Calculated properties

Task: estimate the first-order quasi-harmonic phonons in HSE06 (with r2SCAN's k-mesh correction) result for Mg4V6N12Te in I-43m, no. 217.
Answer: highest linear CTE in any direction at 300 K from HSE06 3.2 ×10⁻⁶ K⁻¹ and magnitude of the HSE06 coefficient of thermal expansion along the axis of greatest expansion or contraction at 300 K 3.2 ×10⁻⁶ K⁻¹